crystal	space group	method	result
Sr16AgZr7O32	P-1	r2SCAN0	unit cell volume (Z = 1) 845.6 Å³
Cu3Nd2Ca2O8	I4/mmm	r2SCANh	volume of the conventional unit cell 364.5 Å³; number of formula units Z 2
MgHgTe2	I-42d	PET-OMat-S (machine-learned potential)	conventional cell volume 570.0 Å³; number of formula units Z 4
TiHf2Pb3O9	P4/mmm	MACE-MPA-0 (machine-learned potential)	unit-cell volume 207.2 Å³; number of formula units Z 1
SrTlCs2Br5	Pmc21	DFT-r2SCAN	unit cell volume (18 atoms) 747.7 Å³
C34H24Se2	C2/c	r2SCAN+D3(BJ)	unit cell volume (Z = 4) 2357 Å³; volume per atom 9.822 Å³
InCu2Mg3	P4/mmm	SG4	volume of the conventional unit cell (6 atoms) 105.1 Å³; volume per atom 17.52 Å³
HoVO4	I41/amd	vdW-DF2	volume of the conventional unit cell 337.2 Å³; number of formula units Z 4
CuIrSc2	Fm-3m	PET-OMAD-S (machine-learned potential)	cell volume 260.9 Å³; number of atoms in the cell 16; volume per atom 16.31 Å³
In3P2Sb	P-4m2	DFT-HSE06	unit-cell volume (12 atoms) 342.7 Å³; volume per atom 28.56 Å³
1T-vanadium diselenide	P-3m1	revPBE+D3	unit cell volume (3 atoms) 53.67 Å³
CuIrMoW	Pmmm	SevenNet-l3i5 (machine-learned potential)	cell volume V 59.08 Å³; number of formula units Z 1